First-principles data

[r2SCAN+rVV10] lanthanum selenide (LaSe2) (space group P4bm, #100): electron DOS effective mass = 0.41 m₀, conduction-band effective DOS at room temperature = 6.5e+18 cm^-3, E_CB2 − E_CB1 = 0.88 eV, effective hole mass = 0.29 m₀, DOS effective mass m*_DOS (holes) = 3.7 m₀, effective density of states at the valence band edge at room temperature = 1.8e+20 cm^-3